Calculated properties

1. Ti₂CrPt in Fm-3m, cubic: r2SCAN (remark: metallic, and in good metals electrons carry most of the heat) ratio of bulk to shear moduli (K/G) 2.50, P-wave velocity V_P 5.61 km/s, transverse speed of sound 2.86 km/s, mean sound velocity v_m 3.21 km/s, Debye characteristic temperature 392 K, minimal lattice thermal conductivity (k_min) 1.1 W m-1 K-1
2. SrSc₄Pt₅ in P4/mmm, tetragonal: r2SCAN (remark: metallic, and in good metals electrons carry most of the heat) ratio of bulk to shear moduli (K/G) 2.71, P-wave velocity V_P 4.06 km/s, transverse speed of sound 2.02 km/s, mean sound velocity v_m 2.26 km/s, Debye characteristic temperature 253 K, minimal lattice thermal conductivity (k_min) 0.63 W m-1 K-1
3. SrPd3Se4 in Pm-3n: r2SCAN (remark: metallic, and in good metals electrons carry most of the heat) ratio of bulk to shear moduli (K/G) 2.98, P-wave velocity V_P 4.23 km/s, transverse speed of sound 2.03 km/s, mean sound velocity v_m 2.29 km/s, Debye characteristic temperature 243 K, minimal lattice thermal conductivity (k_min) 0.59 W m-1 K-1
4. La2CoTiO6 in P21/c: r2SCAN+U ratio of bulk to shear moduli (K/G) 2.22, P-wave velocity V_P 6.40 km/s, transverse speed of sound 3.39 km/s, mean sound velocity v_m 3.79 km/s, Debye characteristic temperature 488 K, minimal lattice thermal conductivity (k_min) 1.4 W m-1 K-1
5. CrTa₄Se₄ in Pbam, orthorhombic: r2SCAN+rVV10 (remark: metallic, and in good metals electrons carry most of the heat) ratio of bulk to shear moduli (K/G) 1.57, P-wave velocity V_P 2.74 km/s, transverse speed of sound 1.61 km/s, mean sound velocity v_m 1.79 km/s, Debye characteristic temperature 189 K, minimal lattice thermal conductivity (k_min) 0.42 W m-1 K-1
6. ScAu8Zn2 in C2/m: r2SCAN (remark: metallic, and in good metals electrons carry most of the heat) ratio of bulk to shear moduli (K/G) 4.34, P-wave velocity V_P 3.37 km/s, transverse speed of sound 1.41 km/s, mean sound velocity v_m 1.60 km/s, Debye characteristic temperature 185 K, minimal lattice thermal conductivity (k_min) 0.52 W m-1 K-1
7. Ca₃In in P6₃/mmc, hexagonal: r2SCAN (remark: metallic, and in good metals electrons carry most of the heat) ratio of bulk to shear moduli (K/G) 1.66, P-wave velocity V_P 4.17 km/s, transverse speed of sound 2.41 km/s, mean sound velocity v_m 2.67 km/s, Debye characteristic temperature 245 K, minimal lattice thermal conductivity (k_min) 0.48 W m-1 K-1
8. BaBS₃ in P1, triclinic: r2SCAN+rVV10 ratio of bulk to shear moduli (K/G) 1.96, P-wave velocity V_P 3.27 km/s, transverse speed of sound 1.80 km/s, mean sound velocity v_m 2.01 km/s, Debye characteristic temperature 204 K, minimal lattice thermal conductivity (k_min) 0.45 W m-1 K-1
9. AlCrGeO₆ in P4₂nm, tetragonal: r2SCAN+U ratio of bulk to shear moduli (K/G) 1.71, P-wave velocity V_P 9.26 km/s, transverse speed of sound 5.30 km/s, mean sound velocity v_m 5.89 km/s, Debye characteristic temperature 838 K, minimal lattice thermal conductivity (k_min) 2.5 W m-1 K-1
10. ThIrAl in P-62m, hexagonal: r2SCAN (remark: metallic, and in good metals electrons carry most of the heat) ratio of bulk to shear moduli (K/G) 2.70, P-wave velocity V_P 4.13 km/s, transverse speed of sound 2.06 km/s, mean sound velocity v_m 2.31 km/s, Debye characteristic temperature 250 K, minimal lattice thermal conductivity (k_min) 0.61 W m-1 K-1
11. NaFe₃V₃O₁₂ in P1, triclinic: r2SCAN+U ratio of bulk to shear moduli (K/G) 2.43, P-wave velocity V_P 6.21 km/s, transverse speed of sound 3.20 km/s, mean sound velocity v_m 3.58 km/s, Debye characteristic temperature 456 K, minimal lattice thermal conductivity (k_min) 1.3 W m-1 K-1
12. Mg₂ZrNi₉ in R-3m, rhombohedral: r2SCAN (remark: metallic, and in good metals electrons carry most of the heat) ratio of bulk to shear moduli (K/G) 2.15, P-wave velocity V_P 6.03 km/s, transverse speed of sound 3.23 km/s, mean sound velocity v_m 3.61 km/s, Debye characteristic temperature 462 K, minimal lattice thermal conductivity (k_min) 1.3 W m-1 K-1
13. InAlVF₆ in P312, trigonal: r2SCAN+U ratio of bulk to shear moduli (K/G) 3.11, P-wave velocity V_P 4.13 km/s, transverse speed of sound 1.96 km/s, mean sound velocity v_m 2.20 km/s, Debye characteristic temperature 262 K, minimal lattice thermal conductivity (k_min) 0.71 W m-1 K-1
14. Tl-2212 (Tl₂Ba₂CaCu₂O₈): r2SCAN ratio of bulk to shear moduli (K/G) 2.38, P-wave velocity V_P 4.47 km/s, transverse speed of sound 2.32 km/s, mean sound velocity v_m 2.59 km/s, Debye characteristic temperature 311 K, minimal lattice thermal conductivity (k_min) 0.82 W m-1 K-1 [experiment: Debye temperature 260 K (calorimetric)]
15. Sr₄Ni in Cmce, orthorhombic: r2SCAN+rVV10 (remark: metallic, and in good metals electrons carry most of the heat) ratio of bulk to shear moduli (K/G) 1.74, P-wave velocity V_P 3.01 km/s, transverse speed of sound 1.72 km/s, mean sound velocity v_m 1.91 km/s, Debye characteristic temperature 161 K, minimal lattice thermal conductivity (k_min) 0.29 W m-1 K-1
16. CeIrSb in Pnma, orthorhombic: r2SCAN (remark: metallic, and in good metals electrons carry most of the heat) ratio of bulk to shear moduli (K/G) 2.43, P-wave velocity V_P 3.97 km/s, transverse speed of sound 2.05 km/s, mean sound velocity v_m 2.29 km/s, Debye characteristic temperature 242 K, minimal lattice thermal conductivity (k_min) 0.56 W m-1 K-1
17. MnPdTiSe₄ in Cm, monoclinic: r2SCAN (remark: metallic, and in good metals electrons carry most of the heat) ratio of bulk to shear moduli (K/G) 2.53, P-wave velocity V_P 3.88 km/s, transverse speed of sound 1.97 km/s, mean sound velocity v_m 2.21 km/s, Debye characteristic temperature 242 K, minimal lattice thermal conductivity (k_min) 0.59 W m-1 K-1
18. Sr₂Pt₂Au in Immm, orthorhombic: r2SCAN (remark: metallic, and in good metals electrons carry most of the heat) ratio of bulk to shear moduli (K/G) 2.78, P-wave velocity V_P 3.39 km/s, transverse speed of sound 1.67 km/s, mean sound velocity v_m 1.88 km/s, Debye characteristic temperature 194 K, minimal lattice thermal conductivity (k_min) 0.45 W m-1 K-1
19. La₃Ru₂Sn₇ in Cmmm, orthorhombic: r2SCAN (remark: metallic, and in good metals electrons carry most of the heat) ratio of bulk to shear moduli (K/G) 2.35, P-wave velocity V_P 4.02 km/s, transverse speed of sound 2.09 km/s, mean sound velocity v_m 2.34 km/s, Debye characteristic temperature 236 K, minimal lattice thermal conductivity (k_min) 0.52 W m-1 K-1
20. TbMgNi in Cmcm, orthorhombic: r2SCAN (remark: metallic, and in good metals electrons carry most of the heat) ratio of bulk to shear moduli (K/G) 2.12, P-wave velocity V_P 3.92 km/s, transverse speed of sound 2.11 km/s, mean sound velocity v_m 2.35 km/s, Debye characteristic temperature 253 K, minimal lattice thermal conductivity (k_min) 0.59 W m-1 K-1
21. Nb₄ZnGa in P4/mcc, tetragonal: r2SCAN (remark: metallic, and in good metals electrons carry most of the heat) ratio of bulk to shear moduli (K/G) 1.65, P-wave velocity V_P 6.18 km/s, transverse speed of sound 3.57 km/s, mean sound velocity v_m 3.97 km/s, Debye characteristic temperature 460 K, minimal lattice thermal conductivity (k_min) 1.1 W m-1 K-1
22. LuCuSi in P6₃/mmc, hexagonal: r2SCAN (remark: metallic, and in good metals electrons carry most of the heat) ratio of bulk to shear moduli (K/G) 1.62, P-wave velocity V_P 4.76 km/s, transverse speed of sound 2.77 km/s, mean sound velocity v_m 3.07 km/s, Debye characteristic temperature 353 K, minimal lattice thermal conductivity (k_min) 0.85 W m-1 K-1
23. Ac₂O₂Te in I4/mmm, tetragonal: r2SCAN ratio of bulk to shear moduli (K/G) 1.95, P-wave velocity V_P 3.65 km/s, transverse speed of sound 2.01 km/s, mean sound velocity v_m 2.24 km/s, Debye characteristic temperature 229 K, minimal lattice thermal conductivity (k_min) 0.50 W m-1 K-1
24. Nd3CuGeSe7 in P63: r2SCAN+rVV10 ratio of bulk to shear moduli (K/G) 1.95, P-wave velocity V_P 4.07 km/s, transverse speed of sound 2.25 km/s, mean sound velocity v_m 2.50 km/s, Debye characteristic temperature 257 K, minimal lattice thermal conductivity (k_min) 0.56 W m-1 K-1